Calculated properties

Compound; Space group; System; Functional; Remark; Result
Sc5Bi2Sb2; Cmce; 121Sb Mössbauer spectrum; DFT (r2SCAN); -; "antimony isomer shift referenced to InSb 1.48 mm/s; e²qQ for Sb -1.89 mm/s; zz component of the Sb electric-field-gradient tensor in its principal axis system 4.31 ×10²¹ V/m²; Sb-site field-gradient asymmetry parameter 0.18"
Cu2ZnGeSTe3; Cm; -; EV93; -; density of states N(E) averaged over approximately EF ± 0.2 eV 0.036 states/eV per atom
RaHgBr4; #141; -; r²SCAN+rVV10; -; "mean net atomic charge of Ra from Bader analysis 1.62 e; mean net atomic charge of Hg from Bader analysis 0.74 e; mean net atomic charge of Br from Bader analysis -0.59 e"
Hf3C2O (10-1); #12; -; r²SCAN+rVV10; -; work function φ 2.67 eV
KCa4Sb3; P4/mmm; -; MACE-MPA-0 (machine-learned potential); -; E_form -0.78 eV/atom
monoclinic MoO2; #14; -; DFT (r2SCAN); -; bulk modulus K 279 GPa
MnZr(AsO4)2; #119; -; r²SCAN+U; -; "in-plane electron effective mass m*ab 0.52 m_0; electron effective mass along c 0.49 m_0"
Ti5Pt2C3; R-3m; -; DFT (r2SCAN); -; E_form -0.94 eV/atom
HfPd8Zn2; #12; -; DFT (r2SCAN); -; "zz component of the Hf electric-field-gradient tensor in its principal axis system -2.26 ×10²¹ V/m²; Hf-site field-gradient asymmetry parameter 0.66; Hf NQCC (absolute value) 184 MHz; maximum hafnium nuclear quadrupole resonance (NQR) frequency 37.6 MHz; zz component of the Zn electric-field-gradient tensor in its principal axis system -1.82 ×10²¹ V/m²; Zn-site field-gradient asymmetry parameter 0.25"
HfV2Ga4; #139; -; PET-OMAD-S (machine-learned potential); -; volume per atom 14.9 Å³/atom
Mn7SiO12; I41/acd; -; r²SCAN+U; -; "G (polycrystalline average) 66.4 GPa; isotropic Young's modulus 178 GPa; ν_iso 0.338; c11 276 GPa; c12 128 GPa; c13 133 GPa"
K3VO2(SO4)2; #4; -; hybrid DFT (HSE06); -; "calculated minimum vertical gap between the valence and conduction bands 5.26 eV; calculated band gap with SOC 5.25 eV"
CaPdAg4; #216; -; HISS; -; lowest zone-centre optic mode frequency (negative when imaginary) 35.36 cm⁻¹
Ba3Al2SnO9; #164; -; vdW-DF; doubtful: it includes the strain energy of another functional's geometry; E_form -2.69 eV/atom
Mg3Pt4Sn; #139; -; DFT (r2SCAN); -; "optical absorption per unit volume of a small spherical particle in water between 400 and 700 nm 18 μm²/μm³; optical absorption per unit volume of a small spherical particle in water between 700 and 1350 nm 5.2 μm²/μm³"
B3 BeTe(110)/orthorhombic LaInO3(100) interface; -; -; r²SCAN+rVV10 with HSE06 band edges; -; "valence-band offset (BeTe minus LaInO3) 2.09 eV; conduction-band offset (BeTe minus LaInO3) 0.127 eV"
SrBON; #2; -; hybrid DFT (HSE06); -; calculated electronic band gap 4.73 eV
C2GeSi9; P3m1; -; PET-MAD-S 1.6 (machine-learned potential); -; volume per atom 17.0 Å³/atom
Zn2VN3; #36; -; DFT (r2SCAN); -; "lowest zone-centre optic mode frequency (negative when imaginary) 112.8 cm⁻¹; mean κ_lat (T = 300 K) 26.06 W/mK; average lattice thermal conductivity of the isotopically pure crystal at 300 K 27.04 W/mK"
GdBN2; #167; -; DFT (r2SCAN); -; calculated electronic band gap 2.71 eV
Ca2GaGeAs; #11; -; r²SCAN+rVV10; -; "zz component of the Ga electric-field-gradient tensor in its principal axis system 13.4 ×10²¹ V/m²; Ga-site field-gradient asymmetry parameter 0.09; Ga NQCC (absolute value) 55.4 MHz; maximum gallium nuclear quadrupole resonance (NQR) frequency 27.7 MHz; zz component of the Ge electric-field-gradient tensor in its principal axis system -2.82 ×10²¹ V/m²; Ge-site field-gradient asymmetry parameter 0.24"
spinel Sn3N4; #227; -; BEEF-vdW; -; E_form 0.29 eV/atom
SrGeSe3 (001); #12; 9.4 Å thick; DFT (r2SCAN); -; calculated minimum vertical band gap 2.047 eV
Cu2MnGeSe4; #31; -; DFT (r2SCAN); -; "bulk-to-shear modulus ratio 2.64; longitudinal sound velocity 4.25 km s⁻¹; shear-wave speed cs 2.14 km s⁻¹; average speed of sound 2.39 km s⁻¹; Debye temp. 253 K; amorphous limit of the lattice thermal conductivity 0.60 W/mK"